{"formula": "In2Sc3GaN6", "sg": "Pm", "xc": "MACE-MPA-0+D3(BJ) (machine-learned potential)", "cell volume (12 atoms) [Å³]": 136.9}
{"formula": "Ta3Ni", "sg": "P4/mmm", "xc": "EAM (force field)", "cell volume (4 atoms) [Å³]": 64.10}
{"formula": "LaAl2Pb2", "sg": "P-3m1", "xc": "TPSS", "cell volume (5 atoms) [Å³]": 142.6, "volume per atom [Å³]": 28.51}
{"formula": "Ge2SnSiP4", "sg": "I-4", "xc": "PET-OMAD-S (machine-learned potential)", "unit cell volume [Å³]": 327.5, "number of formula units Z": 2}
{"formula": "Sr3Hf4Zn10", "sg": "P-6m2", "xc": "r²SCAN+rVV10", "volume of the conventional unit cell [Å³]": 381.3, "number of atoms in the cell": 17}
{"formula": "FePtNi10", "sg": "C2/m", "xc": "EAM (force field)", "unit cell volume [Å³]": 264.5, "number of atoms in the cell": 24}
{"formula": "PtAl", "sg": "P3m1", "xc": "DFT (PBEsol)", "cell volume V (Z = 3) [Å³]": 90.10, "volume per atom [Å³]": 15.02}
{"formula": "TiNiCuAl", "sg": "P4mm", "xc": "MACE-MPA-0 (machine-learned potential)", "cell volume V [Å³]": 53.44, "number of atoms in the cell": 4}
{"formula": "Ti4CN3", "sg": "Pm-3m", "xc": "r2SCAN meta-GGA", "conventional cell volume [Å³]": 76.96, "number of atoms in the cell": 8, "volume per atom [Å³]": 9.620}
{"formula": "InGaAsBi", "sg": "Pmm2", "xc": "DFT-LDA", "cell volume V [Å³]": 116.0, "number of formula units Z": 1, "volume per atom [Å³]": 28.99}
{"formula": "D022 VAl3", "sg": "I4/mmm", "xc": "DFT (PBE)", "volume of the unit cell (8 atoms) [Å³]": 118.0}
{"formula": "wurtzite gallium monoarsenide", "xc": "PW91", "conventional cell volume (Z = 2) [Å³]": 94.89}
{"formula": "Mg5IrAg", "sg": "P4/mmm", "xc": "r2SCAN meta-GGA", "unit cell volume (7 atoms) [Å³]": 136.8}
{"formula": "AlMoO4F", "sg": "C2/c", "xc": "HSE06 hybrid DFT", "conventional cell volume [Å³]": 390.3, "number of atoms in the cell": 28}
{"formula": "SnGe4Se2Te3", "sg": "Cm", "xc": "DFT (PBEsol)", "volume of the conventional unit cell [Å³]": 507.9, "number of atoms in the cell": 20}
{"formula": "Zn3Cd5S4Se2Te2", "sg": "Cm", "xc": "PET-MAD-S 1.6 (machine-learned potential)", "unit cell volume (32 atoms) [Å³]": 834.9}
{"formula": "BaSF", "sg": "P4/nmm", "xc": "r2SCAN meta-GGA", "unit cell volume (6 atoms) [Å³]": 147.2}
{"formula": "CsPbI2Br perovskite", "sg": "P4/mmm", "xc": "r2SCAN meta-GGA", "conventional cell volume (Z = 1) [Å³]": 239.1, "volume per atom [Å³]": 47.81}
{"formula": "Nb2VSe4", "sg": "P21/m", "xc": "r2SCAN meta-GGA", "unit cell volume [Å³]": 304.9, "number of atoms in the cell": 14}
{"formula": "CaPtSe3", "sg": "P63/mmc", "xc": "DFT (PBEsol)", "unit cell volume [Å³]": 241.6, "number of formula units Z": 2}
{"formula": "In2AlSb3", "sg": "P3m1", "xc": "MACE-MPA-0+D3(BJ) (machine-learned potential)", "volume of the unit cell [Å³]": 392.1, "number of formula units Z": 2}
{"formula": "VWCN", "sg": "Pmn21", "xc": "r2SCAN meta-GGA", "conventional cell volume (8 atoms) [Å³]": 76.29}
{"formula": "Heusler Cu2ZnAl", "xc": "r2SCAN meta-GGA", "unit cell volume [Å³]": 202.1, "number of formula units Z": 4}
{"formula": "Fe3O2(SO4)2", "sg": "P-1", "xc": "r2SCAN meta-GGA", "unit cell volume (Z = 1) [Å³]": 171.6, "volume per atom [Å³]": 11.44}